DFT results

At the r²SCAN level, Lu-123 (Ba<sub>2</sub>LuCu<sub>3</sub>O<sub>7</sub>) (remark: metallic, and in good metals electrons carry most of the heat) shows a bulk over shear modulus of 1.95, a longitudinal sound speed of 5.40 km/s, a transverse sound speed of 2.98 km/s, a mean sound speed of 3.32 km/s, a Debye temperature of 420 K and a minimum lattice thermal conductivity of 1.1 W/(m K). At the r²SCAN level, rhombohedral Sc<sub>4</sub>Co<sub>2</sub>Rh in R-3m, #166 (remark: metallic, and in good metals electrons carry most of the heat) shows a bulk over shear modulus of 1.86, a longitudinal sound speed of 5.20 km/s, a transverse sound speed of 2.91 km/s, a mean sound speed of 3.24 km/s, a Debye temperature of 371 K and a minimum lattice thermal conductivity of 0.91 W/(m K). According to r2SCAN+U, trigonal BaMgNiF<sub>6</sub> in P-31c, #163 has a bulk over shear modulus of 2.71, a longitudinal sound speed of 5.03 km/s, a transverse sound speed of 2.50 km/s, a mean sound speed of 2.81 km/s, a Debye temperature of 338 K and a minimum lattice thermal conductivity of 0.91 W/(m K). According to r²SCAN, hexagonal LaNiPt<sub>3</sub>B in P6/mmm, #191 (remark: metallic, and in good metals electrons carry most of the heat) has a bulk over shear modulus of 2.38, a longitudinal sound speed of 4.55 km/s, a transverse sound speed of 2.36 km/s, a mean sound speed of 2.64 km/s, a Debye temperature of 313 K and a minimum lattice thermal conductivity of 0.82 W/(m K). At the r²SCAN level, triclinic Ti<sub>2</sub>O(PO<sub>4</sub>)<sub>2</sub> in P-1, #2 shows a bulk over shear modulus of 1.41, a longitudinal sound speed of 4.61 km/s, a transverse sound speed of 2.78 km/s, a mean sound speed of 3.08 km/s, a Debye temperature of 369 K and a minimum lattice thermal conductivity of 0.92 W/(m K). According to r²SCAN, stillwellite-type SrBPO<sub>5</sub> has a bulk over shear modulus of 1.64, a longitudinal sound speed of 6.89 km/s, a transverse sound speed of 4.00 km/s, a mean sound speed of 4.44 km/s, a Debye temperature of 584 K and a minimum lattice thermal conductivity of 1.6 W/(m K). At the r²SCAN level, monoclinic Y<sub>3</sub>PO<sub>3</sub> in C2/m, #12 shows a bulk over shear modulus of 2.92, a longitudinal sound speed of 5.75 km/s, a transverse sound speed of 2.79 km/s, a mean sound speed of 3.13 km/s, a Debye temperature of 362 K and a minimum lattice thermal conductivity of 0.95 W/(m K). At the r²SCAN level, Fe2Pd4Pt3 in C2/m (remark: metallic, and in good metals electrons carry most of the heat) shows a bulk over shear modulus of 3.08, a longitudinal sound speed of 4.60 km/s, a transverse sound speed of 2.19 km/s, a mean sound speed of 2.46 km/s, a Debye temperature of 300 K and a minimum lattice thermal conductivity of 0.84 W/(m K). At the r2SCAN+U level, tetragonal Ba<sub>2</sub>MnGe<sub>2</sub>O<sub>7</sub> in P-42<sub>1</sub>m, #113 shows a bulk over shear modulus of 2.48, a longitudinal sound speed of 4.98 km/s, a transverse sound speed of 2.55 km/s, a mean sound speed of 2.86 km/s, a Debye temperature of 333 K and a minimum lattice thermal conductivity of 0.86 W/(m K). According to r²SCAN, trigonal Ba<sub>3</sub>CaGe<sub>2</sub>O<sub>6</sub> in P-3m1, #164 has a bulk over shear modulus of 1.70, a longitudinal sound speed of 4.95 km/s, a transverse sound speed of 2.84 km/s, a mean sound speed of 3.16 km/s, a Debye temperature of 360 K and a minimum lattice thermal conductivity of 0.87 W/(m K). At the r²SCAN level, AgCu2TaS4 in P-42m shows a bulk over shear modulus of 1.78, a longitudinal sound speed of 3.52 km/s, a transverse sound speed of 2.00 km/s, a mean sound speed of 2.22 km/s, a Debye temperature of 233 K and a minimum lattice thermal conductivity of 0.52 W/(m K). According to r²SCAN, Ga4TiO8 in C2/m has a bulk over shear modulus of 2.17, a longitudinal sound speed of 7.30 km/s, a transverse sound speed of 3.90 km/s, a mean sound speed of 4.35 km/s, a Debye temperature of 580 K and a minimum lattice thermal conductivity of 1.7 W/(m K). At the r2SCAN+U level, monoclinic Mn<sub>5</sub>O<sub>8</sub> in C2/m, #12 shows a bulk over shear modulus of 2.60, a longitudinal sound speed of 6.97 km/s, a transverse sound speed of 3.52 km/s, a mean sound speed of 3.94 km/s, a Debye temperature of 536 K and a minimum lattice thermal conductivity of 1.6 W/(m K). At the r2SCAN+rVV10 level, anti-Ruddlesden–Popper Ca<sub>4</sub>Bi<sub>2</sub>O shows a bulk over shear modulus of 1.47, a longitudinal sound speed of 4.25 km/s, a transverse sound speed of 2.54 km/s, a mean sound speed of 2.81 km/s, a Debye temperature of 282 K and a minimum lattice thermal conductivity of 0.59 W/(m K). According to r²SCAN, orthorhombic Sr<sub>2</sub>NiCuAl<sub>4</sub> in Amm2, #38 (remark: metallic, and in good metals electrons carry most of the heat) has a bulk over shear modulus of 1.40, a longitudinal sound speed of 5.27 km/s, a transverse sound speed of 3.18 km/s, a mean sound speed of 3.52 km/s, a Debye temperature of 378 K and a minimum lattice thermal conductivity of 0.84 W/(m K). According to r2SCAN+rVV10, B1 KCl has a bulk over shear modulus of 1.92, a longitudinal sound speed of 4.18 km/s, a transverse sound speed of 2.32 km/s, a mean sound speed of 2.58 km/s, a Debye temperature of 246 K and a minimum lattice thermal conductivity of 0.50 W/(m K). When it is measured, the longitudinal speed of sound is 3.88 km/s (298 K), the transverse speed of sound is 2.178 km/s (NaCl structure, polycrystal, derived from elastic constants and density, VRH average) and the Debye temperature is 227 K (from elastic constants at ordinary temperatures). At the r2SCAN+rVV10 level, trigonal Ba<sub>3</sub>TeS<sub>2</sub> in P-3m1, #164 shows a bulk over shear modulus of 1.75, a longitudinal sound speed of 3.94 km/s, a transverse sound speed of 2.24 km/s, a mean sound speed of 2.49 km/s, a Debye temperature of 225 K and a minimum lattice thermal conductivity of 0.43 W/(m K). According to r²SCAN, β-Rh<sub>2</sub>As (remark: metallic, and in good metals electrons carry most of the heat) has a bulk over shear modulus of 4.66, a longitudinal sound speed of 4.93 km/s, a transverse sound speed of 2.02 km/s, a mean sound speed of 2.28 km/s, a Debye temperature of 280 K and a minimum lattice thermal conductivity of 0.85 W/(m K). According to r²SCAN, orthorhombic Ba<sub>3</sub>InAlSi<sub>2</sub> in Imm2, #44 (remark: metallic, and in good metals electrons carry most of the heat) has a bulk over shear modulus of 1.63, a longitudinal sound speed of 3.89 km/s, a transverse sound speed of 2.26 km/s, a mean sound speed of 2.51 km/s, a Debye temperature of 233 K and a minimum lattice thermal conductivity of 0.46 W/(m K). According to r²SCAN, orthorhombic ZrCrP in Pnma, #62 (remark: metallic, and in good metals electrons carry most of the heat) has a bulk over shear modulus of 1.36, a longitudinal sound speed of 6.83 km/s, a transverse sound speed of 4.16 km/s, a mean sound speed of 4.59 km/s, a Debye temperature of 550 K and a minimum lattice thermal conductivity of 1.4 W/(m K). At the r²SCAN level, tetragonal SrPt<sub>4</sub>In<sub>6</sub> in I-42m, #121 (remark: metallic, and in good metals electrons carry most of the heat) shows a bulk over shear modulus of 2.14, a longitudinal sound speed of 3.98 km/s, a transverse sound speed of 2.13 km/s, a mean sound speed of 2.38 km/s, a Debye temperature of 251 K and a minimum lattice thermal conductivity of 0.57 W/(m K). According to r²SCAN, YPd6Si4 in P-6m2 (remark: metallic, and in good metals electrons carry most of the heat) has a bulk over shear modulus of 3.03, a longitudinal sound speed of 5.47 km/s, a transverse sound speed of 2.62 km/s, a mean sound speed of 2.94 km/s, a Debye temperature of 353 K and a minimum lattice thermal conductivity of 0.97 W/(m K). According to r²SCAN, tetragonal Y<sub>3</sub>CuAg<sub>2</sub> in P4/mmm, #123 (remark: metallic, and in good metals electrons carry most of the heat) has a bulk over shear modulus of 2.28, a longitudinal sound speed of 4.18 km/s, a transverse sound speed of 2.20 km/s, a mean sound speed of 2.46 km/s, a Debye temperature of 258 K and a minimum lattice thermal conductivity of 0.59 W/(m K). According to r²SCAN, Ba2Au4AlGe3 in P-4m2 (remark: metallic, and in good metals electrons carry most of the heat) has a bulk over shear modulus of 2.18, a longitudinal sound speed of 3.50 km/s, a transverse sound speed of 1.87 km/s, a mean sound speed of 2.09 km/s, a Debye temperature of 220 K and a minimum lattice thermal conductivity of 0.50 W/(m K). At the r²SCAN level, cubic MgCu in Pm-3m, #221 (remark: metallic, and in good metals electrons carry most of the heat) shows a bulk over shear modulus of 1.84, a longitudinal sound speed of 5.25 km/s, a transverse sound speed of 2.95 km/s, a mean sound speed of 3.28 km/s, a Debye temperature of 395 K and a minimum lattice thermal conductivity of 1.0 W/(m K). At the r²SCAN level, rhombohedral Mn<sub>2</sub>NiCuSb<sub>2</sub> in R3m, #160 (remark: metallic, and in good metals electrons carry most of the heat) shows a bulk over shear modulus of 1.98, a longitudinal sound speed of 4.79 km/s, a transverse sound speed of 2.63 km/s, a mean sound speed of 2.93 km/s, a Debye temperature of 333 K and a minimum lattice thermal conductivity of 0.82 W/(m K). According to r2SCAN+rVV10, C18H24N6O6S2 in P-1 has a bulk over shear modulus of 4.49, a longitudinal sound speed of 3.88 km/s, a transverse sound speed of 1.61 km/s, a mean sound speed of 1.82 km/s, a Debye temperature of 255 K and a minimum lattice thermal conductivity of 0.87 W/(m K). At the r²SCAN level, tetragonal NiIr<sub>3</sub> in P4/mmm, #123 (remark: metallic, and in good metals electrons carry most of the heat) shows a bulk over shear modulus of 1.67, a longitudinal sound speed of 5.42 km/s, a transverse sound speed of 3.13 km/s, a mean sound speed of 3.47 km/s, a Debye temperature of 436 K and a minimum lattice thermal conductivity of 1.2 W/(m K). According to r²SCAN, hexagonal Y<sub>2</sub>RhAl<sub>3</sub> in P6<sub>3</sub>/mmc, #194 (remark: metallic, and in good metals electrons carry most of the heat) has a bulk over shear modulus of 1.56, a longitudinal sound speed of 6.02 km/s, a transverse sound speed of 3.54 km/s, a mean sound speed of 3.92 km/s, a Debye temperature of 436 K and a minimum lattice thermal conductivity of 1.0 W/(m K). At the r²SCAN level, rhombohedral YNi<sub>4</sub>Ga<sub>2</sub>Al in R-3m, #166 (remark: metallic, and in good metals electrons carry most of the heat) shows a bulk over shear modulus of 2.20, a longitudinal sound speed of 5.38 km/s, a transverse sound speed of 2.86 km/s, a mean sound speed of 3.20 km/s, a Debye temperature of 393 K and a minimum lattice thermal conductivity of 1.1 W/(m K). According to r²SCAN, monoclinic Sr<sub>3</sub>MgIn<sub>3</sub> in C2/m, #12 (remark: metallic, and in good metals electrons carry most of the heat) has a bulk over shear modulus of 2.10, a longitudinal sound speed of 3.38 km/s, a transverse sound speed of 1.83 km/s, a mean sound speed of 2.04 km/s, a Debye temperature of 187 K and a minimum lattice thermal conductivity of 0.37 W/(m K). At the r²SCAN level, orthorhombic Gd<sub>7</sub>YO<sub>12</sub> in I2<sub>1</sub>2<sub>1</sub>2<sub>1</sub>, #24 shows a bulk over shear modulus of 2.39, a longitudinal sound speed of 5.50 km/s, a transverse sound speed of 2.85 km/s, a mean sound speed of 3.19 km/s, a Debye temperature of 380 K and a minimum lattice thermal conductivity of 1.0 W/(m K).